First-principles data

compound  space group  case  theory  workfunction [eV]
Li-In-Sn compound Li$_{2}$In$_{3}$Sn$_{3}$  P$\bar{3}$m1  (10$\bar{1}$0) surface plane  r2SCAN  4.0